Calculated properties

r²SCAN+SOC gives electrons in CaAlTaO5 in C2/c a Seebeck coefficient (1e+18 cm⁻³ doping, 300 K) of -616 μV/K, a Seebeck coefficient (1e+19 cm⁻³ doping, 300 K) of -420 μV/K, a Seebeck coefficient (1e+20 cm⁻³ doping, 300 K) of -239 μV/K and a Seebeck coefficient (1e+21 cm⁻³ doping, 300 K) of -102 μV/K.
HSE06+SOC predicts that electrons in orthorhombic NaClO4 in Cmcm has a Seebeck coefficient (1e+18 cm⁻³ doping, 300 K) of -422 μV/K, a Seebeck coefficient (1e+19 cm⁻³ doping, 300 K) of -230 μV/K and a Seebeck coefficient (1e+20 cm⁻³ doping, 300 K) of -78 μV/K.